Calculated properties

When rhombohedral GeSe3Zn (No. 148) is calculated with HSE06+D3(BJ), the unit-cell volume (hexagonal axes) is 637.2 Å³ and the number of formula units Z is 6.
We ran DFT-PBEsol on rock-salt ScP (Fm-3m) and found that its unit-cell volume (Z = 4) is 144.8 Å³.